crystal; symmetry; system; method; cleavage energy [J/m^2]
phosphonium bromide; P4/nmm, no. 129; ultrathin sheet, 1L; MACE-MPA-0+D3(BJ) (machine-learned potential); 0.75
S1 Se1 W1; Pm, no. 6; ultrathin sheet, 1L; r2SCAN+D3(BJ); 0.46